Task: estimate the DFT (LDA) result for a neutral Ca vacancy (site 1 of 3) in Ca5CoO6 (C2/m) (36-atom cell).
Answer: total spin magnetic moment of the cell 11 μ_B and max. atomic spin moment m_s 2.798 μ_B

Q: What does DFT (r2SCAN) give for hexagonal URu6P4 (P-6m2)?
A: The bulk resistivity times mean free path along the axis where the product is largest is 30.1 ×10⁻¹⁶ Ω m² and the spin polarization P of the electric current is -37 %.

Task: estimate the r²SCAN+U result for trigonal KAgPuCl6 (P-31c).
Answer: Pu–Cl nearest-neighbor distance 2.62 angstrom, Ag–Cl nearest-neighbor distance 2.75 angstrom and K–Cl nearest-neighbor distance 3.14 angstrom

Q: What does rev-vdW-DF2 give for trigonal mercuric oxide (HgO) (P3221)?
A: The minimum optical phonon frequency ω_min at the Γ point (imaginary modes negative) is 38.69 cm^-1 and the lattice contribution to the thermal conductivity normal to the c axis at 300 K is 1.212 W/mK.

Task: estimate the DFT (r2SCAN) result for tetragonal Ti3In2Al (P4/mmm).
Answer: Re(ε) at 633 nm 2.2 and imaginary part of the dielectric function at 633 nm 18

Task: estimate the r²SCAN+SOC result for C18H16ClN2OP (P-1).
Answer: r2SCAN gap with SOC 2.93 eV

Q: What does DFT (r2SCAN) give for La2Ir4CuSb3 (P-4m2) (remark: metallic, and in good metals electrons carry most of the heat)?
A: The bulk-to-shear modulus ratio is 2.98, the speed of sound (longitudinal) is 4.27 km/s, the transverse elastic wave velocity v_t is 2.05 km/s, the average acoustic velocity is 2.31 km/s, the Debye temperature T_D is 250 K and the lower limit of lattice thermal conductivity is 0.62 W/mK.

Q: What does HSE12s give for tetragonal Ti4Cu3Al (P4mm)?
A: The density of states within about 0.4 eV of the Fermi energy is 0.368 states/eV per atom.

Task: estimate the r²SCAN+rVV10 result for Si0.079C0.921:H glass (37 at.% H, 2.459 g/cm3) (remark: a learned potential made the glass; the glass is under strong stress).
Answer: harmonic heat capacity at 500 K 1.46 J g⁻¹ K⁻¹ and harmonic heat capacity at 600 K 1.68 J g⁻¹ K⁻¹

Q: What does r²SCAN+rVV10 with HSE06 band edges give for a V3Sn (110)/CuInSe2 (110) Schottky contact (remark: this method failed a lab check: a barrier's change between two metals on one substrate)?
A: The Schottky barrier Φ_n is 0.223 eV and the Schottky barrier Φ_p is 0.519 eV.

Q: What does hybrid DFT (HSE06) give for a neutral Bi interstitial in HfPd9Bi2 (P4/mmm) (24-atom cell)?
A: The density of states within about 0.4 eV of the Fermi energy is 0.264 states/eV per atom.

As measured, TiO2 (TiO2 (B), C2/m) has a band gap of 3.0 eV (n-type).
Q: What does SCAN0 give for bronze-phase titanium dioxide ([010] axis strained uniaxially by -0.5%)?
A: The calculated band gap E_g is 5.5 eV.

Task: estimate the HSE06+SOC result for monoclinic scandium(III) telluride (Sc2Te3) (C2/m).
Answer: 300 K thermoelectric power (TEP) without doping 36 μV K⁻¹, 600 K thermoelectric power (TEP) without doping 7 μV K⁻¹ and 900 K thermoelectric power (TEP) without doping 0 μV K⁻¹

Q: What does hybrid DFT (HSE06) give for monoclinic RbNa2SnF8 (P2/m)?
A: The highest F on-site moment magnitude within atom-centered spheres is 0.48 μ_B.

Q: What does AMSET without the carriers' screening of phonons (r²SCAN's bands fitted to HSE06's, with spin-orbit coupling) give for monoclinic Li2SnS3 (C2/c)?
A: The ratio of POP to total scattering rate for holes in the pristine crystal at T = 600 K is 96 %, the best-to-worst-axis S²σ ratio at 600 K from AMSET, at the hole concentration that maximises the best-axis S²σ is 1.2, the p-type PF_max (AMSET, best axis, 600 K) is 9.8 μW/(cm K²), the p-type conductivity at p = 10¹⁹ cm⁻³ and 600 K (AMSET) is 5 S/cm and the μ_h (p = 10¹⁹ cm⁻³, 600 K, AMSET) is 3 cm2/V·s.

Task: estimate the PET-OMat-S (machine-learned potential) result for Co3NiGeSi3 (R3).
Answer: Voigt–Reuss–Hill shear modulus 89.52 GPa, Hill Young's modulus E_H 232.2 GPa, elastic modulus C11 319.5 GPa, elastic modulus C12 128.3 GPa, elastic modulus C13 126.9 GPa and elastic modulus C33 310.6 GPa

Task: estimate the DFT (r2SCAN) result for orthorhombic Cr3Mn3B8 (Pmm2).
Answer: shortest B–B bond length 1.71 angstrom, Cr–B nearest-neighbor distance 2.13 angstrom and Mn–B nearest-neighbor distance 2.14 angstrom

Q: What does hybrid DFT (HSE06) give for BaSrPt2As2 (P-3m1)?
A: The minimum optical phonon frequency ω_min at the Γ point (imaginary modes negative) is 50.11 cm^-1.

Task: estimate the DFT (r2SCAN) result for orthorhombic Hf3Pd2Si3 (Cmcm).
Answer: imaginary dielectric function ε_2 (interband only) at 3 eV 14 and imaginary dielectric function ε_2 (interband only) at 5 eV 9.7

Q: What does SCAN0 give for Ac2SiI2 (P-3m1) (on the lattice of Ac2SiBr2)?
A: The calculated band gap E_g is 1.4 eV.

Task: estimate the DFT (r2SCAN) result for tetragonal CaMg14Hf (P4/mmm).
Answer: K_0 40 GPa

Task: estimate the SOGGA result for trigonal Cd5ZnSe4Te2 (P3m1).
Answer: Voigt–Reuss–Hill shear modulus 13.96 GPa, Hill Young's modulus E_H 38.28 GPa, elastic modulus C11 67.04 GPa, elastic modulus C12 41.12 GPa, elastic modulus C13 36.56 GPa and elastic modulus C33 84.50 GPa

Task: estimate the DFT (r2SCAN) result for Sc5Ta2B12 (Immm).
Answer: decomposition energy (negative if stable) 15 meV atom⁻¹ and DOS at E_F 0.26 per eV per atom

Q: What does DFT (r2SCAN) give for cubic K2SiF6 (Fm-3m)?
A: The K-projected mean phonon frequency is 121 cm^-1, the Si-projected mean phonon frequency is 568 cm^-1 and the F-projected mean phonon frequency is 340 cm^-1.